Calculated properties

lithium peroxide in P-6m2 by HSE06 → unit cell volume 32.81 Å³, number of atoms in the cell 4
Ta3WCo2 in Fmm2 by r2SCAN+rVV10 → unit cell volume 355.6 Å³, number of atoms in the cell 24